Compound  Space group  Method  Result
InAlSb<sub>2</sub>  P3m1  PET-OMAD-S (machine-learned potential)  volume of the unit cell 126.8 Å³; number of atoms in the cell 4
SrCaTe<sub>2</sub>  R-3m  r2SCAN+rVV10  volume of the unit cell (hexagonal axes, 12 atoms) 413.2 Å³
Y<sub>6</sub>CO<sub>2</sub>N<sub>3</sub>  C2/m  r2SCAN  volume of the unit cell (Z = 2) 352.3 Å³
AlAs (aluminum arsenide)  -  PET-MAD-S 1.6 (machine-learned potential)  volume of the unit cell (Z = 4) 183.4 Å³; volume per atom 22.92 Å³
VNiSi  Pnma  PET-OMat-S (machine-learned potential)  volume of the unit cell (Z = 4) 146.5 Å³
GeCl4  I-43m  r2SCAN  volume of the unit cell (10 atoms) 378.7 Å³
Al6PSb2As3  Pm  PBEsol  volume of the unit cell 293.9 Å³; number of atoms in the cell 12
Zn2Hg2STe3  Cm  Stillinger-Weber (force field)  volume of the unit cell 458.7 Å³; number of formula units Z 2
GaInO<sub>3</sub>  R3  PBEsol  volume of the unit cell (hexagonal axes, Z = 6) 347.1 Å³
Zr<sub>4</sub>IrC<sub>2</sub>  Cmcm  r2SCAN  volume of the unit cell (Z = 4) 456.7 Å³
In5N2P3  Imm2  PET-OMAD-S (machine-learned potential)  volume of the unit cell 416.9 Å³; number of atoms in the cell 20; volume per atom 20.85 Å³
Ni4Sb3Se5  R3  r2SCAN+rVV10  volume of the unit cell (hexagonal axes) 654.5 Å³; number of atoms in the cell 36